First-principles data

Task: estimate the MS0 result for ScHf4Cu (P4/mmm).
Answer: unit cell volume (6 atoms) 123.1 Å³ and volume per atom 20.52 Å³

Q: What does DFT-PBEsol give for InPO4 (P6222)?
A: The unit cell volume is 327.7 Å³, the number of atoms in the cell is 18 and the volume per atom is 18.21 Å³.

Q: What does PW91 give for face-centered cubic palladium?
A: The unit cell volume is 61.24 Å³ and the number of atoms in the cell is 4.

Task: estimate the HISS result for γ'-molybdenum monocarbide (P6<sub>3</sub>/mmc).
Answer: unit cell volume (Z = 4) 80.64 Å³

Q: What does DFT-PBE give for Pr<sub>2</sub>Ni<sub>3</sub>Ge<sub>5</sub> (Ibam)?
A: The unit cell volume (Z = 4) is 702.4 Å³.

Task: estimate the DFT-PBEsol result for beta′-TaRu.
Answer: unit cell volume (2 atoms) 31.01 Å³ and volume per atom 15.50 Å³

Task: estimate the DFT-r2SCAN result for BST 50/50 (BaSrTi<sub>2</sub>O<sub>6</sub>) (P4mm).
Answer: unit cell volume (10 atoms) 124.4 Å³

Task: estimate the DFT-PBEsol result for Sr2Hf3O8 (C2/m).
Answer: unit cell volume (26 atoms) 388.3 Å³

Q: What does r2SCAN+U give for Pb2Mn2CrO9 (P-1)?
A: The unit cell volume (28 atoms) is 367.4 Å³.

Task: estimate the LAK result for SnP<sub>2</sub>S<sub>6</sub> (R3).
Answer: unit cell volume (hexagonal axes, 27 atoms) 647.7 Å³

Task: estimate the DFT-PBEsol result for Ti<sub>2</sub>Pt<sub>2</sub>In (P4/mbm).
Answer: unit cell volume (Z = 2) 167.3 Å³

Task: estimate the DFT-r2SCAN result for AcOBr (P4/nmm).
Answer: unit cell volume 141.0 Å³ and number of atoms in the cell 6

Q: What does BEEF-vdW give for TaV<sub>2</sub>Ni<sub>6</sub>Zn<sub>3</sub> (Cmmm)?
A: The unit cell volume is 302.2 Å³, the number of formula units Z is 2 and the volume per atom is 12.59 Å³.

Task: estimate the DFT-PBE result for CsScSn<sub>2</sub>S<sub>6</sub> (P6<sub>3</sub>/mcm).
Answer: unit cell volume 631.4 Å³, number of atoms in the cell 20 and volume per atom 31.57 Å³

Task: estimate the DFT (LDA) result for PVO<sub>4</sub> (I4<sub>1</sub>/amd).
Answer: unit cell volume (24 atoms) 227.1 Å³ and volume per atom 9.463 Å³

Q: What does r2SCAN+D3(BJ) give for niobium(IV) fluoride (NbF<sub>4</sub>) (I4/mmm)?
A: The unit cell volume is 131.3 Å³ and the number of atoms in the cell is 10.

Q: What does PBE0+SOC give for Rb<sub>2</sub>Na<sub>4</sub>Ag<sub>2</sub>S<sub>3</sub>O (Pm)?
A: The unit cell volume is 325.7 Å³, the number of formula units Z is 1 and the volume per atom is 27.14 Å³.

Q: What does SevenNet-0 (machine-learned potential) give for SiSn (P3m1)?
A: The unit cell volume is 163.0 Å³, the number of formula units Z is 3 and the volume per atom is 27.17 Å³.

Q: What does PET-OMat-S+D3(BJ) (machine-learned potential) give for Li<sub>3</sub>Ta<sub>2</sub>NbCo<sub>3</sub>Al<sub>3</sub> (Imm2)?
A: The unit cell volume is 304.6 Å³, the number of formula units Z is 2 and the volume per atom is 12.69 Å³.

Q: What does DFT-PBEsol give for SrHfSb (I4/mmm)?
A: The unit cell volume is 339.5 Å³ and the number of atoms in the cell is 12.

Q: What does DFT-r2SCAN give for MgZrPdGa (F-43m)?
A: The unit cell volume (16 atoms) is 281.8 Å³.

Q: What does r2SCAN+rVV10 give for Ga<sub>2</sub>GeTe (I-42d)?
A: The unit cell volume is 418.2 Å³, the number of atoms in the cell is 16 and the volume per atom is 26.14 Å³.

Q: What does DFT-PBEsol give for Fe<sub>5</sub>Co<sub>6</sub>In (C2/m)?
A: The unit cell volume is 278.7 Å³ and the number of formula units Z is 2.

Q: What does DFT-PBEsol give for KTaO3 (Pm-3m)?
A: The unit cell volume is 63.36 Å³ and the number of formula units Z is 1.

Q: What does r2SCAN+rVV10 give for BiRu<sub>2</sub>O<sub>5</sub> (Pnma)?
A: The unit cell volume (Z = 4) is 360.6 Å³ and the volume per atom is 11.27 Å³.

Task: estimate the MACE-MPA-0 (machine-learned potential) result for Mn3Ir (P63/mmc).
Answer: unit cell volume (Z = 2) 94.35 Å³

Task: estimate the PET-OMAD-S+D3(BJ) (machine-learned potential) result for HfTeS<sub>4</sub> (C2/m).
Answer: unit cell volume 257.3 Å³, number of atoms in the cell 12 and volume per atom 21.44 Å³

Q: What does r2SCAN+rVV10 give for niobium oxydibromide (NbOBr<sub>2</sub>) (C2)?
A: The unit cell volume is 365.3 Å³, the number of formula units Z is 4 and the volume per atom is 22.83 Å³.

Task: estimate the vdW-DF-cx result for NaLaPb<sub>2</sub>O<sub>6</sub> (Amm2).
Answer: unit cell volume (Z = 2) 310.6 Å³

Q: What does DFT-PBEsol give for InGaSeTe (Ima2)?
A: The unit cell volume is 425.8 Å³ and the number of formula units Z is 4.

Task: estimate the DFT-PBEsol result for TiCr<sub>3</sub>Se<sub>6</sub> (R3).
Answer: unit cell volume (hexagonal axes, Z = 3) 558.7 Å³

Task: estimate the DFT-PBEsol result for Rh<sub>2</sub>PdSn (I4/mmm).
Answer: unit cell volume (Z = 2) 121.3 Å³